{"formula": "trigonal Nd6La13O28", "sg": "P-3m1", "xc": "DFT-r2SCAN", "largest {hkl} Wulff area fraction [%]": 54}
{"formula": "triclinic Ir2Co13", "sg": "P-1", "xc": "DFT-r2SCAN", "remark": "54% if the elements aren't told apart", "largest {hkl} Wulff area fraction [%]": 15}